DFT (PBEsol) predicts that Zn<sub>2</sub>AsI (P3m1, #156) has a volume of the conventional unit cell (Z = 1) of 107.4 Å³.
SevenNet-l3i5 (machine-learned potential) gives Zn<sub>2</sub>CdO<sub>3</sub> (Cm, #8) a volume of the conventional unit cell (24 atoms) of 332.7 Å³ and a volume per atom of 13.86 Å³.
r2SCAN meta-GGA predicts that Ru4NiPd3P4 (P-43m) has a volume of the conventional unit cell (12 atoms) of 167.3 Å³.
DFT (PBEsol) gives ZrSnS4 (P-4m2) a volume of the conventional unit cell of 127.8 Å³ and a number of atoms in the cell of 6.
r²SCAN+rVV10 predicts that C<sub>12</sub>H<sub>14</sub>N<sub>4</sub>O<sub>2</sub> (P2<sub>1</sub>/c, #14) has a volume of the conventional unit cell of 544.0 Å³ and a number of formula units Z of 2.
PET-OMat-S (machine-learned potential) predicts that quaternary Heusler SnNiCoMn (F-43m, #216) has a volume of the conventional unit cell of 219.4 Å³ and a number of atoms in the cell of 16.
TPSS predicts that HfZnNiAl (F-43m) has a volume of the conventional unit cell (Z = 4) of 234.6 Å³ and a volume per atom of 14.66 Å³.
DFT-LDA predicts that W<sub>4</sub>NbTa<sub>3</sub> (Pmmm, #47) has a volume of the conventional unit cell of 130.0 Å³ and a number of formula units Z of 1.